Simulation summary

compound, functional, remark, result
Si0.75Ba0.15Al0.1O1.4N0.267 glass, r2SCAN+rVV10, a learned potential made the glass; the cells have voids, "cv (harmonic, 500 K) 0.758 kJ/(kg K); cv (harmonic, 600 K) 0.804 kJ/(kg K)"
C42H29Si29 glass (density 2.321 g/cm³), r2SCAN+rVV10, a learned potential made the glass, "cv (harmonic, 500 K) 1.23 kJ/(kg K); cv (harmonic, 600 K) 1.34 kJ/(kg K)"
glassy Cu61Si39, DFT-r2SCAN, a learned potential made the glass; some cells are partly ordered, "cv (harmonic, 500 K) 0.485 kJ/(kg K); cv (harmonic, 600 K) 0.490 kJ/(kg K)"
As19Ge9S72 glass, r2SCAN+rVV10, a learned potential made the glass, "cv (harmonic, 100 K) 0.301 kJ/(kg K); cv (harmonic, 150 K) 0.390 kJ/(kg K); cv (harmonic, 200 K) 0.447 kJ/(kg K); cv (harmonic, 250 K) 0.482 kJ/(kg K); cv (harmonic, 300 K) 0.505 kJ/(kg K); cv (harmonic, 400 K) 0.530 kJ/(kg K)"